DFT results

With r2SCAN meta-GGA, we obtain for N4Si3 (C2/m) a conventional cell volume of 938.3 Å³ and a number of formula units Z of 12.
With PET-OMAD-S (machine-learned potential), we obtain for CrW (Pm-3m) a conventional cell volume (2 atoms) of 26.90 Å³.
With EAM (force field), we obtain for B2 AlCo (Pm-3m) a conventional cell volume (2 atoms) of 26.15 Å³.
Calculations on Al2GaMoTe6 (P1) with r2SCAN+rVV10 yield a conventional cell volume of 2508 Å³ and a number of formula units Z of 8.
With r2SCAN+rVV10, we obtain for Cs3PrEr2Te6 (C2/m) a conventional cell volume of 943.0 Å³ and a number of formula units Z of 2.
With HSE06 hybrid DFT, we obtain for BaCu2P4 (I4/mmm) a conventional cell volume (14 atoms) of 268.0 Å³.
With r2SCAN meta-GGA, we obtain for BaCrO4 (Pnma) a conventional cell volume (Z = 4) of 369.6 Å³ and a volume per atom of 15.40 Å³.
With DFT-LDA, we obtain for BrClCs2 (P4mm) a conventional cell volume (12 atoms) of 387.5 Å³ and a volume per atom of 32.29 Å³.
With PET-OMat-S (machine-learned potential), we obtain for Cd2Ge (Fm-3m) a conventional cell volume of 289.8 Å³, a number of atoms in the cell of 12 and a volume per atom of 24.15 Å³.
With PET-OMat-S (machine-learned potential), we obtain for In3S2Te2 (P-1) a conventional cell volume of 192.9 Å³ and a number of formula units Z of 1.
Calculations on CaF6Hf (Fm-3m) with PBE0 yield a conventional cell volume (32 atoms) of 619.8 Å³.
Calculations on Fe6NiPdPt4 (I4/mmm) with PET-OMat-S (machine-learned potential) yield a conventional cell volume (Z = 2) of 324.9 Å³.
With rVV10, we obtain for F4O2Os (P6_1) a conventional cell volume of 565.3 Å³ and a number of formula units Z of 6.
With r2SCAN meta-GGA, we obtain for Pb6Se5Te (P-3m1) a conventional cell volume (12 atoms) of 364.1 Å³.
Calculations on O12Tm5V2 (C2/m) with r2SCAN+U yield a conventional cell volume of 459.0 Å³ and a number of formula units Z of 2.
Calculations on YTa3N6 (Cmcm) with r2SCAN meta-GGA yield a conventional cell volume of 981.6 Å³ and a number of formula units Z of 8.